DFT results

Task: estimate the r²SCAN result for TaVNi4 (Pmmn).
Answer: unit cell volume 145.3 Å³ and number of formula units Z 2

Task: estimate the r²SCAN result for B1 KF.
Answer: unit cell volume 148.0 Å³ and number of atoms in the cell 8

Q: What does GGA-PBEsol give for FePd2Al4 (R-3m)?
A: The unit cell volume (hexagonal axes, Z = 3) is 304.0 Å³ and the volume per atom is 14.48 Å³.

Task: estimate the r2SCAN+U result for Cs2VMoF6 (P-3m1).
Answer: unit cell volume (10 atoms) 192.8 Å³

Task: estimate the r2SCAN+rVV10 result for Sb3Te5 (C2/m).
Answer: unit cell volume (Z = 20) 5243 Å³ and volume per atom 32.77 Å³

Task: estimate the GAM result for ZrSi7 (Fm-3m).
Answer: unit cell volume (32 atoms) 412.0 Å³ and volume per atom 12.88 Å³

Task: estimate the r2SCAN+rVV10 result for MgMoN2 (P63/mmc).
Answer: unit cell volume 76.72 Å³ and number of formula units Z 2

Task: estimate the GGA-PBEsol result for La2PbSnO6 (R3).
Answer: unit cell volume (hexagonal axes, Z = 3) 480.7 Å³

Task: estimate the r²SCAN result for CsRbCaH4 (I4mm).
Answer: unit cell volume (Z = 2) 312.8 Å³

Task: estimate the r2SCAN+U result for Li6Ni9FeO20 (P-1).
Answer: unit cell volume (36 atoms) 338.0 Å³

Q: What does r²SCAN give for Ag8Mg3Ga4NbF28 (P1)?
A: The unit cell volume is 575.1 Å³, the number of formula units Z is 1 and the volume per atom is 13.07 Å³.

Task: estimate the r²SCAN result for Sr3Au8Al3 (C2/m).
Answer: unit cell volume (Z = 2) 607.0 Å³

Q: What does HSE give for Ti3Pb (Cmcm)?
A: The unit cell volume (16 atoms) is 290.6 Å³.

Task: estimate the LDA result for AlTaNbMo3 (Cmm2).
Answer: unit cell volume (12 atoms) 187.8 Å³

Q: What does r²SCAN give for HfPt2Ag (I4/mmm)?
A: The unit cell volume (Z = 2) is 132.5 Å³.

Task: estimate the MACE-MPA-0 (machine-learned potential) result for Cd4S3Te (R3m).
Answer: unit cell volume (hexagonal axes) 689.3 Å³, number of atoms in the cell 24 and volume per atom 28.72 Å³

Q: What does GGA-PBEsol give for Ta3Mn3C (Fd-3m)?
A: The unit cell volume (Z = 16) is 1438 Å³.

Task: estimate the GGA-PBEsol result for ZrTiPd2Si4 (Pm).
Answer: unit cell volume 121.7 Å³ and number of formula units Z 1

Task: estimate the r2SCAN+rVV10 result for Cs2KSb (F-43m).
Answer: unit cell volume (16 atoms) 691.2 Å³ and volume per atom 43.20 Å³

Task: estimate the r2SCAN+rVV10 result for Li2ZrCl6 (P-31m).
Answer: unit cell volume (9 atoms) 201.2 Å³ and volume per atom 22.36 Å³

Q: What does r2SCAN+rVV10 give for Bi23AuTe24Se24 (Cm)?
A: The unit cell volume is 4599 Å³ and the number of atoms in the cell is 144.

Q: What does GGA-PBE give for L12 ScPd3?
A: The unit cell volume is 64.56 Å³ and the number of atoms in the cell is 4.

Task: estimate the GGA-PBEsol result for PtCoOSe (R3m).
Answer: unit cell volume (hexagonal axes, 12 atoms) 161.6 Å³

Q: What does GGA-PBE give for ZnAs (Pbca)?
A: The unit cell volume (16 atoms) is 321.2 Å³ and the volume per atom is 20.08 Å³.